First-principles data

When Ti2Ta5 (space group I4/mmm) is calculated with PBEsol, the lowest optical phonon at the zone centre (negative if imaginary) is 53.06 cm⁻¹.
When Si5Sn (space group #156) is calculated with PBEsol, the lowest optical phonon at the zone centre (negative if imaginary) is 64.27 cm⁻¹.
We ran MACE-MPA-0 (machine-learned potential) on Al2MgS4 (space group #111) and found that its lowest optical phonon at the zone centre (negative if imaginary) is 128.2 cm⁻¹.
We ran PBEsol on AlZnTi (space group #194) and found that its lowest optical phonon at the zone centre (negative if imaginary) is 100.7 cm⁻¹.
We ran r2SCAN on rock-salt GaN (uniaxial strain ε = +2% along [001]) and found that its lowest optical phonon at the zone centre (negative if imaginary) is 142.1 cm⁻¹ and its lattice thermal conductivity across the c axis at 300 K is 10.02 W/(m K). Experimentally, GaN (P63mc) has a thermal conductivity of 2 W/(cm K) (single crystal, 1e+18 carriers per cm³, in the basal plane, 298 K, n-type, laser flash).
When ScRh2CuB (space group P4/mmm) is calculated with r2SCAN, the lowest optical phonon at the zone centre (negative if imaginary) is 44.29 cm⁻¹.
We ran SevenNet-0 (machine-learned potential) on HfSc2O4 (space group #65) and found that its lowest optical phonon at the zone centre (negative if imaginary) is 34.31 cm⁻¹.
When TiGaSi (space group Cmcm) (-1.2% biaxial strain in the (001) plane) is calculated with SevenNet-0 (machine-learned potential), the lowest optical phonon at the zone centre (negative if imaginary) is 66.83 cm⁻¹.
We ran r2SCAN+D3(BJ) on BiSb3S4Te2 (space group #8) (uniaxial strain ε = +1% along [010]) and found that its lowest optical phonon at the zone centre (negative if imaginary) is -29.80 cm⁻¹.
When Hg2CdTe3 (space group #36) is calculated with PBEsol, the lowest optical phonon at the zone centre (negative if imaginary) is 19.70 cm⁻¹.
When WN2 (space group P-6m2) (+2.4% biaxial strain in the (10-10) plane) is calculated with PBEsol, the lowest optical phonon at the zone centre (negative if imaginary) is 523.0 cm⁻¹.
We ran BEEF-vdW on VTe2 (space group P-3m1) (remark: doubtful: it relaxed to a cell whose proportions differ from the given one's by over 8%) and found that its lowest optical phonon at the zone centre (negative if imaginary) is 95.21 cm⁻¹.
We ran PBEsol on L12 Pt3Ag (space group Pm-3m) and found that its lowest optical phonon at the zone centre (negative if imaginary) is 125.1 cm⁻¹, its electron-phonon coupling constant λ is 0.344 and its electrons' mean free path at 300 K is 11.69 nm.
We ran PET-MAD-S 1.6 (machine-learned potential) on W4La2SiGe3C2 (space group #107) and found that its lowest optical phonon at the zone centre (negative if imaginary) is 90.77 cm⁻¹.
When Hg2SnGeP4 (space group I-4) is calculated with PET-MAD-S 1.6 (machine-learned potential), the lowest optical phonon at the zone centre (negative if imaginary) is 41.13 cm⁻¹.
When spinel V2MgO4 (+3% (001) biaxial strain) is calculated with PBEsol (remark: not the ground state), the lowest optical phonon at the zone centre (negative if imaginary) is -176.3 cm⁻¹.